First-principles data

Crystal	Space group	System	Method	Remark	E_form [eV]
rhombohedral Sr₆Ca₂As₂Te₅	R3̄m, rhombohedral	neutral vacancy on the tellurium sublattice, Te-rich regime	r²SCAN+rVV10	-	4.66
tetragonal TiCu₄ZnAl₂	P4/mmm, tetragonal	neutral vacancy on the copper sublattice, 32 atoms per supercell, pure elements as reference	r2SCAN meta-GGA	-	0.83
monoclinic Al₈N₇P	Cm, monoclinic	neutral vacancy on the nitrogen sublattice (site 1 of 7), 32 atoms per supercell, pure elements as reference	GGA-PBEsol	-	5.01
monoclinic ordered Sn₀.₂₅Ge₀.₇₅	C2, monoclinic	neutral vacancy on the tin sublattice (site 1 of 2), in the tin-rich limit, using a cell of 36 atoms	GGA-PBEsol	doubtful: it relaxed to a cell whose proportions differ from the given one's by over 8%	2.30